CuAg14In in Amm2, No. 38 | r2SCAN | minimum Ag–Ag interatomic distance 2.85 Å | shortest Cu–Ag distance 2.86 Å | shortest Cu–In distance 2.89 Å
scheelite strontium tungsten oxide in I41/a, No. 88, uniaxial strain ∥ [110]: -1.6% | r2SCAN | c-axis length 11.99 Å | mass density 6.371 g cm⁻³ | average nearest-neighbor distance ⟨dNN⟩ 1.916 Å | shortest center-to-vertex distance in the Sr coordination polyhedron 2.575 Å | maximum distance from Sr to its first-shell neighbors 2.624 Å | average strain perpendicular to the loading direction 0.488 %; vs measured: unstrained SrWO4 (scheelite, I41/a): density = 6.35 g/cm³ (calculated from X-ray cell); unstrained SrWO4 (tetragonal, I41/a): a = 5.4, c = 11.9 Å
HfWO4 in P21/c | r2SCAN | mass density 10.07 g cm⁻³ | cohesive energy Ec 7.12 eV atom⁻¹
ceria (CeO2) in Fm-3m, electrons | r²SCAN+SOC (remark: The electrons are so heavy that they may hop rather than move in bands, which the calculation assumes) | S at carrier concentration 1e+18 cm⁻³ and T = 600 K -940 μV/K | S at carrier concentration 1e+19 cm⁻³ and T = 600 K -742 μV/K | S at carrier concentration 1e+20 cm⁻³ and T = 600 K -544 μV/K | S at carrier concentration 1e+21 cm⁻³ and T = 600 K -345 μV/K